Crystal & Symmetry & Functional & Result \\
\hline
Co2MnIn & #225 & r2SCAN meta-GGA & unit cell volume (Z = 4) 220.3 Å³ \\
V3Rh5 & #38 & r2SCAN meta-GGA & unit cell volume (Z = 2) 214.7 Å³ \\
GaAl2PSb2 & Cm & DFT (PBE) & unit cell volume (Z = 2) 319.9 Å³; volume per atom 26.66 Å³ \\
YSc2Sb3 & #139 & SevenNet-0 (machine-learned potential) & unit cell volume (12 atoms) 330.1 Å³ \\
KBa2CoO4 & #15 & r²SCAN+U & unit cell volume 596.5 Å³; number of formula units Z 4 \\
In2Al2PAs3 & #25 & r2SCAN meta-GGA & unit cell volume (8 atoms) 198.4 Å³ \\
CaCd2S3 & #65 & WC & unit cell volume (Z = 2) 284.1 Å³ \\
Cs2PdH2 & #139 & r2SCAN meta-GGA & unit cell volume 270.9 Å³; number of formula units Z 2; volume per atom 27.09 Å³ \\